{"formula": "Ca2Hf2SiCl5", "sg": "Immm", "xc": "PBEsol", "unit cell volume [Å³]": 444.3, "number of formula units Z": 2}
{"formula": "Mg2BeSi3P6", "sg": "I-42d", "xc": "r²SCAN", "unit-cell volume (Z = 4) [Å³]": 936.5}
{"formula": "Ga₄TeSeS₂", "sg": "Cm, No. 8", "xc": "PBEsol", "volume of the conventional unit cell [Å³]": 356.7, "number of formula units Z": 2}
{"formula": "TaFeAuAl", "sg": "F-43m", "xc": "PBEsol", "remark": "not the ground state", "unit cell volume [Å³]": 240.8, "number of atoms in the cell": 16}